Calculated properties

Crystal & Space group & Theory & Remark & Result \\
\hline
barium lanthanum iron oxide (BaLaFe$_4$O$_7$) & I$\bar{4}$, no. 82 & r²SCAN & - & unit cell volume 374.5 Å³; number of formula units Z 2 \\
ordered In$_{0.5}$Ga$_{0.25}$Al$_{0.25}$N & Cm, no. 8 & r²SCAN & - & unit-cell volume 211.4 Å³; number of atoms in the cell 16 \\
Na2CdSnS4 & C2 & revPBE+D3 & it relaxed far from the starting structure & cell volume (16 atoms) 341.4 Å³ \\
MgCd2ZnS4 & P-42m & PBEsol & - & cell volume (8 atoms) 181.7 Å³ \\
bismuth telluride (Bi$_3$Te) & P$\bar{3}$m1, no. 164 & r2SCAN+rVV10 & - & cell volume (12 atoms) 409.8 Å³ \\
PbSeSnTe & P4/mmm, no. 123 & LDA & - & conventional cell volume 116.3 Å³; number of formula units Z 1 \\
HgS$_7$SeZn$_7$ & Pm, no. 6 & SevenNet-l3i5 (machine-learned potential) & - & conventional cell volume 343.6 Å³; number of formula units Z 1; volume per atom 21.48 Å³ \\
2H delafossite cuprous chromite & - & PBEsol & - & unit-cell volume 86.06 Å³; number of atoms in the cell 8 \\
zinc gallium titanium nitride (Zn$_{10}$GaTi$_{12}$N$_{24}$) & P1, no. 1 & r²SCAN & - & volume of the conventional unit cell (47 atoms) 574.8 Å³ \\
sodium barium bismuth phosphide (Na$_3$Ba$_3$Bi$_2$P) & P$\bar{6}$, no. 174 & PBEsol & - & volume of the conventional unit cell (Z = 1) 294.6 Å³ \\
yttrium gold oxide (Y$_3$AuO) & Cmcm, no. 63 & r²SCAN & - & volume of the conventional unit cell 425.0 Å³; number of atoms in the cell 20 \\
MgGe2F6 & Pnnm & PBE & - & cell volume V (18 atoms) 365.6 Å³ \\
tetragonal Sm3TbFe4O12 & P-42m & PBE+U & - & volume of the conventional unit cell (Z = 1) 234.6 Å³ \\
Ru-Co-Sn compound RuCoSn$_8$ & I$\bar{4}$c2, no. 120 & vdW-DF-cx & - & volume of the conventional unit cell 922.3 Å³; number of atoms in the cell 40 \\
lanthanum aluminum silicide (LaAl$_4$Si$_3$) & Cmcm, no. 63 & PBEsol & - & conventional cell volume (64 atoms) 1215 Å³; volume per atom 18.98 Å³ \\
ordered Hf$_{0.5}$Zr$_{0.5}$O$_2$ & P2$_1$, no. 4 & MACE-MPA-0 (machine-learned potential) & - & unit-cell volume 144.4 Å³; number of atoms in the cell 12; volume per atom 12.04 Å³ \\
heazlewoodite (nickel subsulfide) & - & MACE-MPA-0 (machine-learned potential) & - & unit cell volume (hexagonal axes, Z = 3) 201.3 Å³; volume per atom 13.42 Å³ \\
tantalum diboride & P6$_3$/mmc, no. 194 & r²SCAN & - & volume of the unit cell (Z = 4) 117.1 Å³ \\
SrNiSn2Sb & I4mm & r²SCAN & - & unit-cell volume (Z = 2) 248.5 Å³; volume per atom 24.85 Å³ \\
HgMgSe2 & R3m & LAK & - & conventional cell volume (hexagonal axes) 346.9 Å³; number of formula units Z 3 \\
Y-Ir-Sn compound Y$_3$IrSn$_2$ & Pnma, no. 62 & r²SCAN & - & unit-cell volume 628.6 Å³; number of formula units Z 4; volume per atom 26.19 Å³ \\
Ti-Ta compound TiTa$_7$ & P4/mmm, no. 123 & HISS & - & unit cell volume (8 atoms) 144.2 Å³; volume per atom 18.03 Å³ \\
LiAgAlInS4 & I-4 & LDA & - & volume of the unit cell (Z = 2) 331.8 Å³ \\
Föppl-structure lithium peroxide & - & PBE0 & - & cell volume V 64.00 Å³; number of atoms in the cell 8; volume per atom 8.000 Å³ \\